cubic rubidium hexafluorotitanate(IV) (Fm-3m, No. 225), S substituting for F, 1 in 24 / DFT-r2SCAN / M_tot per cell: 1 Bohr magnetons
YMgNi (C2/m) / DFT-r2SCAN / elastic stiffness constant C46: -3.1 GPa
Ni6Mo6C (Fd-3m, No. 227) / DFT-r2SCAN / g(E_F): 0.97 per eV per atom
Mo2LaO7F (P2/c, No. 13) / DFT-r2SCAN / bulk-to-shear modulus ratio: 2.57 / longitudinal sound velocity: 4.78 km s⁻¹ / transverse sound velocity: 2.42 km s⁻¹ / Debye-averaged speed of sound: 2.71 km s⁻¹ / T_Debye: 317 K / κ_L,min: 0.83 W m⁻¹ K⁻¹
YAg2Zn (Cmcm) / DFT-r2SCAN / E_form: -0.24 eV per atom
CrNi2Se6 (C2/m, No. 12) / DFT-HSE06 / calculated energy gap: 0.00 eV
Ac2NTe (P4/nmm, No. 129) / DFT-PBEsol / E_form: -1.37 eV per atom
Ba2ZnAmO6 (Fm-3m) / r2SCAN shifted to the HSE06 gap / static refractive index n(0): 2.27 / high-frequency dielectric constant ε_∞: 5.16 / refractive index n (λ = 589 nm): 2.41 / absorption threshold for vertical transitions at α = 1 μm⁻¹: 2.70 eV / calculated E_onset − E_g: 0.44 eV / absorption threshold for vertical transitions at α = 10 μm⁻¹: 2.86 eV
Ruddlesden-Popper ZrSr2O4 / DFT-r2SCAN / average volume per atom: 15.5 Å³ per atom
IrPtSrO6 (P312, No. 149), at 600 K / DFT-r2SCAN / median phonon MFP for thermal transport: 14 nm / median v_g of heat-carrying phonons: 2.3 km s⁻¹ / median phonon lifetime (heat-carrying modes): 6.1 ps
C2H18CdN2O12S2 (P-1), at 1.5 GPa / B3LYP+SOC / calculated energy gap: 6.87 eV
Cr3TeSe2 (Cmcm, No. 63), (150) face / r2SCAN+rVV10 / WF: 4.56 eV
InLa3O6 (R3, No. 146) / DFT-r2SCAN / mass per unit volume: 6.46 g/cm3 / decomposition energy (negative if stable): 89 meV per atom / atomisation energy per atom: 6.27 eV per atom
Cd4ZnS5 (I-4, No. 82) / Stillinger-Weber (force field) / c44: 41.93 GPa / highest Γ-point phonon frequency of the simulation cell: 422.8 1/cm / Voigt-Reuss-Hill Poisson ratio ν_VRH: 0.249 / polycrystalline longitudinal elastic wave velocity v_l: 4.908 km s⁻¹ / speed of sound (shear waves, polycrystal): 2.836 km s⁻¹ / Debye temperature from elastic wave velocities: 325.9 K
Sn3Zn4Ba2Ge (P-4m2, No. 115) / DFT-r2SCAN / average volume per atom: 24.7 Å³ per atom
Sn2Ga3IrSc3 (P-62m, No. 189) / DFT-r2SCAN / average net Bader charge per Sc atom: 1.51 e / average net Bader charge per Ir atom: -1.80 e / average net Bader charge per Ga atom: 0.03 e / average net Bader charge per Sn atom: -1.42 e